Simulation summary

crystal	symmetry	case	functional	remark	mean electron mass [electron masses]
Cs₃LiPu₂Se₆	C2/m, monoclinic	-	r2SCAN+rVV10	-	6.70
ZnFeO3	P-1	-	r2SCAN+U	-	5.10
Rb₂NaLiZn₂Se₄	C222, orthorhombic	-	optB88-vdW	-	0.18
K₄Er₃ScO₈	R3̄m, rhombohedral	-	r2SCAN	-	0.82
KAgAu₂F₈	I4̄, tetragonal	-	r2SCAN	-	4.20
C₂₈H₂₀Cl₆N₄	P1̄, triclinic	-	r2SCAN+rVV10	-	1.70
In(IO3)3	P63	-	r2SCAN	-	1.40
Rb₂PrPuO₆	Fm3̄m, cubic	-	r2SCAN	-	11.00
K₂CeErSe₄	P2/m, monoclinic	-	r2SCAN+rVV10	-	1.70
Sr₄SeTe₃	Cmmm, orthorhombic	-1.2% uniaxial strain along [100]	PBEsol	doubtful	0.33
C4H8B8N2	C2/c	-	r2SCAN+rVV10	-	6.00
LaSn₂TaO₆	R3̄, rhombohedral	-	PBEsol	-	0.47
CON₆	Pnma, orthorhombic	-	r2SCAN+rVV10	-	4.40
BaSrTiTe4	P21/m	-	TASK	-	1.64
K3Co2H9	P63/mmc	-	r2SCAN	-	1.70
Mg₃ZnGe₂O₈	R3̄m, rhombohedral	-	WC	-	0.28
Sr2GeO4	I4/mmm	-	r2SCAN	-	0.43
InOAt	Pmmn, orthorhombic	-	r2SCAN+rVV10	-	0.15
C₂₂H₂₄Eu₂O₁₆	P1̄, triclinic	-	r2SCAN+rVV10	-	39.00
C₁₈H₃₄N₄O₆	P1̄, triclinic	-	r2SCAN+rVV10	-	5.80
AlOBr	Pmmn, orthorhombic	-	rev-vdW-DF2	-	0.31
RbLiCoBr₄	P2₁/m, monoclinic	-	r2SCAN+U+rVV10	-	32.00
K₂MgZn₂Se₄	C2/m, monoclinic	-	PBEsol	-	0.19
KNaSeO₃	P3̄m1, trigonal	-	r2SCAN	-	1.20
Cs2AgH3	C2/c	-	r2SCAN	-	0.68
Fr₂Li₂GeO₄	P1̄, triclinic	-	r2SCAN	-	0.35
NaBa3IrO6	R-3c	-	r2SCAN	-	7.40
Ba₄Ga₂O₇	P2₁/c, monoclinic	-	r2SCAN	-	0.43
Pr₂H₄S	R3̄m, rhombohedral	-	r2SCAN	-	0.52
Ba₃AgSbO₆	R3̄c, rhombohedral	-	r2SCAN	-	0.41
MgInF₃	C2/m, monoclinic	-	r2SCAN+rVV10	-	0.73
NaLaNiWO6	P21/m	-	r2SCAN+U	-	6.30